Computed values

| Compound | Space group | Functional | Result |
|---|---|---|---|
| ZnCd3C4N8 | R-3m | r²SCAN | volume of the unit cell (hexagonal axes) 604.6 Å³; number of formula units Z 3 |
| AlIn4P3Sb2 | No. 160 | GGA-PBEsol | volume of the unit cell (hexagonal axes) 833.7 Å³; number of formula units Z 3 |
| Cu2SrO4 | No. 65 | HSE | volume of the unit cell 196.7 Å³; number of formula units Z 2; volume per atom 14.05 Å³ |
| Ag2Pt3Pd3 | No. 10 | GGA-PBEsol | volume of the unit cell 121.0 Å³; number of formula units Z 1 |
| SbSeO | No. 139 | r²SCAN | volume of the unit cell 230.7 Å³; number of atoms in the cell 12 |
| LiFe2BiO4 | P4/nmm | PBE+U | volume of the unit cell 224.0 Å³; number of atoms in the cell 16 |
| Ta4BaO8 | No. 187 | r²SCAN | volume of the unit cell (13 atoms) 201.2 Å³ |
| defect chalcopyrite In2HgSe4 | - | r2SCANh | volume of the unit cell 409.8 Å³; number of atoms in the cell 14 |
| bastnäsite-(Y) (YCO3F) | - | r²SCAN | volume of the unit cell (Z = 6) 376.6 Å³; volume per atom 10.46 Å³ |
| CdAs2 | No. 98 | r²SCAN | volume of the unit cell (12 atoms) 305.3 Å³ |
| AlYS3 | No. 167 | SevenNet-l3i5 (machine-learned potential) | volume of the unit cell (hexagonal axes, 30 atoms) 593.9 Å³ |
| Sb2SeTe2 | R-3m | PBE+D4 | volume of the unit cell (hexagonal axes) 897.9 Å³; number of formula units Z 6 |
| Hf2SiTe2 | R-3m | r²SCAN | volume of the unit cell (hexagonal axes, Z = 3) 389.8 Å³ |
| α-GaAsO4 | - | rev-vdW-DF2 | volume of the unit cell 248.4 Å³; number of formula units Z 3 |
| GaSb | - | r2SCAN+D4 | volume of the unit cell (Z = 4) 227.5 Å³ |
| PuPbLi2Br8 | No. 2 | r2SCAN+U | volume of the unit cell (12 atoms) 395.5 Å³ |
| hexagonal diamond Sn | P63/mmc | GGA-PBE | volume of the unit cell (4 atoms) 146.9 Å³ |
| ordered Ge0.2Si0.8C | No. 8 | PET-OMat-S (machine-learned potential) | volume of the unit cell 221.8 Å³; number of atoms in the cell 20 |
| CuSn6TeSe | No. 174 | GGA-PBEsol | volume of the unit cell 226.2 Å³; number of formula units Z 1 |
| Ba2V3HP6O22 | P-1 | r2SCAN+U | volume of the unit cell 435.5 Å³; number of formula units Z 1 |
| HfRaO3 | No. 221 | GGA-PBEsol | volume of the unit cell (5 atoms) 73.88 Å³ |
| In2CuPt9 | No. 123 | r²SCAN | volume of the unit cell 187.3 Å³; number of atoms in the cell 12 |
| GaAl3 | C2/m | BEEF-vdW | volume of the unit cell 134.2 Å³; number of formula units Z 2 |
| double perovskite AgCs2AsCl6 | - | r2SCAN+rVV10 | volume of the unit cell 1107 Å³; number of formula units Z 4 |